Compound, Space group, Functional, First-order pressure coefficient of the electronic gap [meV/GPa], Calculated volumetric deformation potential of the energy gap [eV], Calculated volume deformation potential of the minimum direct band gap [eV], Bulk modulus [GPa]
TlAcO3, P21/m, r²SCAN, 17.6, -1.53, -1.63, 87.0